First-principles data

r²SCAN+rVV10 gives zirconium monosulfide (001)/silica (001) (P41212) a shortest film–substrate distance of 2.22 angstrom and an interface dipole barrier of -2.12 eV.